Calculated properties

According to r2SCAN, Sc$_{3}$Zn$_{2}$Al$_{3}$ (space group Cmcm) has a nearest neighbours (Zn–Al) of 2.49 Å and a nearest neighbours (Sc–Al) of 2.92 Å.

According to r2SCAN, La$_{2}$Zn$_{4}$Al$_{3}$Si (space group P$\bar{4}$m2) has a colour CIELAB (L*) of 82, a colour CIELAB (a*) of 0.00, a colour CIELAB (b*) of 1 and a colour CIELAB (C*) of 1.

At the r2SCAN level, a MnSn(10$\bar{1}$0) slab (space group P6/mmm) (terminated by half a layer of MnSn over Sn) shows a work function of 4.23 eV.

According to DD-RSH-CAM, interstitial Cu in Cu3PSe3S (space group Cm) has a transition level above valence band (+1/0) of 1.27 eV and a transition level below conduction band (+1/0) of 0.03 eV.

According to r2SCAN+rVV10, CrGeSe$_{4}$ (space group C2/m) has a plasma frequency of 2.20 eV, a rms Fermi velocity of 3.05 ×10⁵ m/s, a resistivity times mean free path of 32.7 ×10⁻¹⁶ Ω m², a lowest plasma frequency of 1.02 eV, a highest plasma frequency of 3.29 eV and a resistivity times mean free path along best axis of 14.8 ×10⁻¹⁶ Ω m².

According to r2SCAN+rVV10, Sr2YGaTe5 (space group Cmc21) has a field gradient Vzz (Y) of -0.99 ×10²¹ V/m², a field gradient's asymmetry (Y) of 0.80, a field gradient Vzz (Ga) of -3.85 ×10²¹ V/m², a field gradient's asymmetry (Ga) of 0.50, a quadrupole coupling size (Ga) of 15.9 MHz and a highest NQR line (Ga) of 8.29 MHz.

According to r2SCAN, CaLa$_{2}$PdO$_{6}$ (space group P2$_{1}$/c) has a mean on site force constant (Ca) of 193 N/m, a mean on site force constant (La) of 166 N/m, a mean on site force constant (Pd) of 583 N/m and a mean on site force constant (O) of 163 N/m.

According to HSE06, FrPdO2 (space group Cmcm) has a calculated band gap of 0.00 eV.

According to HSE06, Ag$_{2}$PbBiF$_{8}$ (space group P$\bar{1}$) has a calculated band gap of 0.00 eV.

At the r2SCAN+rVV10 level, AgAlSiSe$_{4}$ (space group I$\bar{4}$) shows an electron mass (in the ab plane) of 0.22 m_e and an electron mass (along c) of 0.61 m_e.

According to r2SCAN with HSE06 band edges, the ScAs/AlGaN$_{2}$(10$\bar{1}$0) contact (remark: this method failed its lab check) has an electron barrier of 2.08 eV and a hole barrier of 2.11 eV.

According to r2SCAN, a Fe$_{8}$Co$_{3}$Pt(103) slab (space group I4/mmm) has a surface energy of 2.75 J/m2.

At the r2SCAN+rVV10 level, Rb3Mg2PuCl9 (space group P-3m1) shows a hole mass (in the ab plane) of 32 m_e.

According to r2SCAN+rVV10 with HSE06 band edges, the TaC(100)/SnO$_{2}$(100) contact (remark: this method failed a lab check: a barrier's change between two metals on one substrate) has an electron barrier of -0.524 eV and a hole barrier of 3.38 eV.

At the HSE06 level, Ba4TbPd3O12 (space group C2/m) (remark: 4f levels left out) shows a calculated band gap of 0.00 eV.

According to HSE06, NbAg$_{2}$Cu (space group P4/mmm) (in the NbRu$_{2}$Cu lattice) has a calculated band gap of 0.00 eV.

According to BLYP, ScPdCu (space group Cmcm) has a density of states within about 0.2 eV of the Fermi level of 0.705 states/eV per atom.

At the r2SCAN+rVV10 level, Fr$_{2}$NaLuI$_{6}$ (space group Fm$\bar{3}$m) shows an electron density of states mass of 4.0 m_e, an effective density of conduction states at 300 K of 2e+20 per cm³, a distance to the next conduction band of 0.00 eV, a hole mass of 1.3 m_e, a hole density of states mass of 5.3 m_e and an effective density of valence states at 300 K of 3e+20 per cm³.

At the r2SCAN level, KSr4 (space group R-3m) shows a resistivity times mean free path, ρλ (along c) of 31.43 10⁻¹⁶ Ω m².

At the r2SCAN+rVV10 shifted to the HSE06 gap level, RhTeI (space group C2/m) shows a calculated onset above band gap of 0.38 eV, an onset of direct absorption at 10 per μm of 1.75 eV, a direct absorption at 589 nm of 37 per μm and an efficiency of an ideal solar cell 0.5 μm thick by direct absorption of 21.9 %.

At the r2SCAN+rVV10 level, MoP(0001) on 6H SiC(0001)B shows a shortest distance across of 2.31 Å and an interface dipole of -0.79 eV.

At the r2SCAN level, Sc$_{6}$Mg$_{2}$CS (space group Fm$\bar{3}$m) shows a magnetisation of 0.031 T and a spin polarisation at Fermi level of -25 %.

At the r2SCAN level, Bi2GeSe5 (space group Pnma) shows a calculated least direct gap of 0.78 eV.

At the r2SCAN level, orthorhombic BeSiN$_{2}$ shows a formation energy of -1.39 eV/atom.

According to r2SCAN+rVV10, C$_{6}$H$_{12}$CuN$_{2}$O$_{8}$ (space group Fdd2) has a formation energy of -0.77 eV/atom.

At the rev-vdW-DF2 level, MnFeS$_{2}$ (space group P$\bar{4}$m2) ((001) biaxial strain, ε = -1%) (remark: not the ground state; doubtful) shows a density of states within about 0.2 eV of the Fermi level of 0.710 states/eV per atom, a mean Fermi velocity of 1.617 10⁵ m/s, a spin polarisation near the Fermi level of -39.00 %, a largest spin moment on one atom of 2.447 μB, a magnetocrystalline anisotropy (positive for an easy axis) of -0.021 meV/atom and a magnetocrystalline anisotropy per volume (positive for an easy axis) of -0.197 MJ/m³.

According to r2SCAN, Ca$_{2}$MgSe$_{3}$ (space group Immm) has an elastic constant (C11) of 107 GPa, an elastic constant (C12) of 24.8 GPa, an elastic constant (C13) of 37.0 GPa, an elastic constant (C22) of 112 GPa, an elastic constant (C23) of 24.4 GPa and an elastic constant (C33) of 107 GPa.

At the r2SCAN+rVV10 level, In$_{2}$P$_{2}$S$_{6}$ (space group Pc) shows an energy above hull of 135 meV/atom, a cohesive energy of 3.49 eV/atom and a density of 3.36 g/cm³.

At the HSE06 level, a Se atom occupying an O lattice site in monoclinic HfO$_{2}$ (Wyckoff 4e, x = 0.43, y = 0.17, z = 0.66) (remark: further charges may be stable) shows a transition level above valence band (+4/+2) of 1.57 eV, a transition level below conduction band (+4/+2) of 4.15 eV, a transition level above valence band (+2/0) of 2.28 eV, a transition level below conduction band (+2/0) of 3.43 eV, a transition level above valence band (0/-2) of 5.61 eV and a transition level below conduction band (0/-2) of 0.11 eV.

At the r2SCAN level, SrPd$_{2}$InGe (space group P4/nmm) shows a quadrupole coupling size (In) of 109 MHz, a highest NQR line (In) of 18.1 MHz, a field gradient Vzz (Ge) of -1.74 ×10²¹ V/m², a field gradient's asymmetry (Ge) of 0.00, a quadrupole coupling size (Ge) of 8.26 MHz and a highest NQR line (Ge) of 1.38 MHz.

According to r2SCAN with HSE06's shift, amorphous arsenic-selenium (27 at.% As and 73 at.% Se) (remark: a learned potential made the glass) has a refractive index at 1550 nm of 2.790.

According to r2SCAN+rVV10 with HSE06 band edges, a C atom occupying a P lattice site in GeP$_{2}$ (space group Pbam) (4h position, fractional coordinates 0.05, 0.9, 0.5) has a transition level above valence band (0/-1) of 0.73 eV and a transition level below conduction band (0/-1) of 0.91 eV.